{"formula": "LaNiP2Rh", "sg": "I-4m2", "xc": "HSE06", "bulk modulus B0 [GPa]": 145}
{"formula": "FK3Se", "sg": "Pm-3m", "xc": "r2SCAN", "bulk modulus B0 [GPa]": 26}
{"formula": "Y3Co2Pd", "sg": "P4/mmm", "xc": "r2SCAN", "bulk modulus B0 [GPa]": 83}
{"formula": "9R-zinc monosulfide", "sg": "R3m", "xc": "Stillinger-Weber (force field)", "bulk modulus B0 [GPa]": 80, "experiment": "ZnS (cubic, F-43m): bulk modulus 77.1 GPa"}
{"formula": "Co6GaGe", "sg": "P-6m2", "xc": "r2SCAN", "bulk modulus B0 [GPa]": 166}
{"formula": "Pt6SbSiSr2", "sg": "C2/m", "xc": "r2SCAN", "bulk modulus B0 [GPa]": 105}
{"formula": "CuGa3Ti5", "sg": "P6_3/mcm", "xc": "r2SCAN", "bulk modulus B0 [GPa]": 124}
{"formula": "FeO2Pt", "sg": "R-3m", "xc": "r2SCAN+U", "bulk modulus B0 [GPa]": 200}